| Compound | Space group | System | Functional | Remark | Result |
|---|---|---|---|---|---|
| alpha-NbO2 | I41/a | O vacancy, site 16f at 0.12 0.01 0.26 | r2SCAN with HSE06 band edges | further charges may be stable; The perfect crystal gains by a distortion that a defect or a carrier set off in another calculation, so it is probably unstable at 0 K, and these numbers are for the undistorted form | number of unpaired spins in charge state +2 0.00; number of unpaired spins in charge state +1 1; number of unpaired spins in charge state 0 0.00; number of unpaired spins in charge state -1 1 |
| triclinic C₁₃H₁₄N₆O₂ | P1̄ | - | r2SCAN+rVV10 | - | energy separation between the two highest valence bands 0.17 eV |
| La2Pd2Zn15 | R-3m | - | r²SCAN | - | La 5d orbital occupancy per atom 3.1; occupied La 5d band centre relative to E_F -2.07 eV; La 4f orbital occupancy per atom 0.2; occupied La 4f band centre relative to E_F -1.68 eV; Pd 4d orbital occupancy per atom 9.5; occupied Pd 4d band centre relative to E_F -3.06 eV |
| monoclinic Na₃Np₂HfS₆ | C2/m | - | r²SCAN | - | formation energy -1.82 eV per atom |
| tetragonal BaAgAu₂In | I4̄m2 | - | r²SCAN | - | imaginary part of the interband dielectric function at 3 eV 5.8; imaginary part of the interband dielectric function at 5 eV 5.2 |
| tetragonal Sc₃HfO(111) surface | P4/mmm | - | r2SCAN+rVV10 | - | specific surface energy 1.55 J/m² |
| trigonal Co₂Ni | P3̄m1 | - | r²SCAN | - | m(Co) 1.92 Bohr magnetons; m(Ni) 0.77 Bohr magnetons |
| tetragonal FeCoNi₂ | P4/mmm | - | HSE06 | - | density of states within about 0.2 eV of the Fermi energy 0.311 states/eV per atom; spin polarization P close to the Fermi level -49.43 %; maximum local spin moment 3.376 Bohr magnetons |
| ZnInGaTe2Se2 | C2 | - | r2SCAN+rVV10 and r2SCAN | - | C44 30.9 GPa; C55 14.6 GPa; C66 28.1 GPa; C15 -0.2 GPa; C25 0.1 GPa; C35 0.9 GPa |
| Y2S3 | Pnma | - | r²SCAN | - | static relative permittivity 17.2 |
| C2S2F4 | Pbca | As on S's site | the study of a defect (r2SCAN+rVV10, along one configuration coordinate) | relaxed again to a volume 10% smaller than its try's | defect luminescence FWHM at 300 K 0.49 eV; total Huang-Rhys (HR) factor of the defect centre 8.9 |
| orthorhombic V₁₂RuGe₃ | Pmmm | neutral point defect Ge(V) (site 1 of 5), pure-element reservoirs, 32-atom supercell | SevenNet-0 (machine-learned potential) | - | ΔE_f 0.20 eV |
| GaₓAl₁₋ₓAs (x = 0.364) | F4̄3m | random mixed crystal | HSE06 | - | calculated E_gap with SO coupling 1.97 eV; calculated E_g (direct) 2.23 eV; calculated bandgap bowing coefficient b 0.06 eV |
| orthorhombic Y₃Fe₃Sn | Cmcm | - | r²SCAN | doubtful | minimum optical phonon frequency ω_min at the Γ point (imaginary modes negative) 42.12 1/cm |
| triclinic C₆H₉F₆NdO₉ | P1̄ | - | r2SCAN+rVV10 | - | m_e* 3.00 m0 |
| hexagonal TiCrAs | P6̄2m | - | r²SCAN | - | net spin moment 0.70 μB/atom |
| monoclinic Tl₃PaV₂S₆ | C2/m | - | r²SCAN | - | Curie–Weiss θ -74 K |
| tetragonal Ca₄YTe₅ | I4/mmm | - | r2SCAN+rVV10 | - | ρ × λ (worst axis) 340 ×10⁻¹⁶ Ω m² |
| Ni3GeSe2S2 | C2 | - | r²SCAN | - | formation energy -0.33 eV per atom |
| cubic TiP₂O₇ | Pa3̄ | - | HSE06 | - | calculated VBM–CBM gap 4.56 eV |
| tetragonal La₂InGe₂(100) surface | P4/mbm | - | r2SCAN+rVV10 | - | E_vac − E_F 3.63 eV |
| tetragonal Cs₂GeCl₅Br | I4mm | -0.8% axial strain in the [110] direction | PBEsol | - | minimum optical phonon frequency ω_min at the Γ point (imaginary modes negative) 44.70 1/cm |
| SrLaO2(O2) | Cm | - | r²SCAN | - | calculated VBM–CBM gap 0.29 eV |
| orthorhombic TiNb₄(001) surface | Fmmm | top layer Nb, then Nb, Nb and Nb | r²SCAN | - | E_vac − E_F 4.59 eV |
| trigonal K₂Zr(AsO₄)₂ | P3̄ | - | r²SCAN | - | calculated E_g (direct) 5.10 eV |
| orthorhombic Co₂Pd₂Cu₃ | Imm2 | +2% axial strain along [100] at fixed cross-section | HSEsol | - | calculated VBM–CBM gap 0.00 eV |
| KEr2CuS4 | Cmcm | - | r²SCAN | - | shortest Cu–S bond length 2.32 angstrom; shortest Er–S bond length 2.68 angstrom; shortest K–S bond length 3.08 angstrom |
| trigonal FeGaTeO₆ | P3̄1c | - | r2SCAN+U | - | E_above_hull 71 meV/atom; density 6.09 g/cc; ΔE_f with SOC -1.561 eV per atom |
| monoclinic MgAgInSn | Cm | - | r²SCAN | - | magnesium electric field gradient (V_zz) -0.67 ×10²¹ V/m²; asymmetry parameter of the electric field gradient at Mg 0.18; abs(C_Q) for Mg 3.20 MHz; highest-frequency Mg NQR line 0.955 MHz; silver electric field gradient (V_zz) -2.05 ×10²¹ V/m²; asymmetry parameter of the electric field gradient at Ag 0.26 |
| hexagonal-diamond Ge | P63/mmc | -3% uniaxial strain along [1-100] | optB88-vdW | - | calculated VBM–CBM gap 0.00 eV |
| orthorhombic Mn₃Pd₅(221) surface | Cmmm | top layer Mn₃Pd₅, then Mn₃Pd₅ | r²SCAN | - | isotropic surface stress f (tensile positive) 1.2 N/m |
| tetragonal LaCoPN | P4/nmm | - | r²SCAN | - | net spin moment 0.14 μB/atom |